Computed values

At the r2SCAN meta-GGA level, ytterbium palladium germanide (Yb3Pd4Ge4) (Immm) shows a states at the Fermi level of 1.06 per eV per atom.

According to RPA+ on r²SCAN's orbitals, Mg diffusing interstitially in BN (boron nitride) (zinc-blende, charge state +2) (remark: this method missed its lab check) has a migration barrier (in all three dimensions) of 1.58 eV.

According to r2SCAN meta-GGA, lead silicide (PbSi7) (P3m1) (remark: doubtful: two programs disagree under PBEsol; metallic, and in good metals electrons carry most of the heat; the lattice part leaves out scattering by electrons, so may be too high) has a mean lattice thermal conductivity at 300 K of 29.10 W/(m K), a lattice thermal conductivity across the c axis at 300 K of 39.19 W/(m K) and a mean lattice thermal conductivity at 300 K with a single isotope of each element of 30.58 W/(m K).

At the r²SCAN+rVV10 with HSE06 band edges level, Pm-3m SrZrO3(110) on Pca21 HfO2(110) shows a valence offset (film less substrate) of 0.316 eV and a conduction offset (film less substrate) of -0.876 eV.